Simulation summary

[HSE] OsSbS (No. 14): density ρ = 10.40 g/cc, average distance from each atom to its closest neighbor = 2.406 Å, unit cell dimension a = 6.192 Å, cell parameter along the b axis = 6.134 Å, lattice constant c = 6.209 Å, lattice parameter β (conventional cell) = 111.4 degrees [measured: density 10.35 g/cm³ (arsenopyrite type, 298 K, X-ray density)]
[rev-vdW-DF2] BiAgCs₂Br₆ double perovskite: enthalpy of formation = -1.2 eV/atom